DFT results

| compound | space group | system | theory | remark | result |
|---|---|---|---|---|---|
| Sc2MnGeC | P4/mmm | - | r²SCAN | - | real permittivity ε′ at 633 nm 3.6; imaginary part of the relative permittivity at 633 nm 14 |
| CsCl-type CuTi | - | - | PET-OMat-S (machine-learned potential) | without LO-TO splitting | highest-frequency Γ mode without LO–TO splitting 205 cm^-1 |
| Y6CoS5 | C2/m | - | r²SCAN | - | Js 0.045 T; degree of spin polarisation at the Fermi energy -100 % |
| Ca2PtSnO6 | P21/c | Er-on-Ca substitution | r²SCAN with HSE06 band edges | further charges may be stable | spectral width of the emission at T = 300 K (h⁺ capture, initial q = 0) 0.58 eV |